MgNb2O6 in Pbcn, interstitial Mg, in the growth that favours it most
functional: r2SCAN with HSE06 band edges
E_form (EF at midgap): -0.87 eV

ZrSiS in P4/nmm
functional: DFT (r2SCAN)
percent a-axis strain at 1% volumetric strain: 0.28
Δc/c0 in percent at a ΔV/V0 of 1%: 0.44

Ga₂Rh₄CrSc in P4/mmm
functional: r2SCAN + SOC
m_orb(Rh) for M ∥ c: 0.010 μB
orbital moment of Rh for a-axis magnetisation: 0.003 μB

AlZnPd₄Zr₂ in P-3m1
functional: DFT (r2SCAN)
lattice parameter a: 4.282 angstrom
c: 8.570 angstrom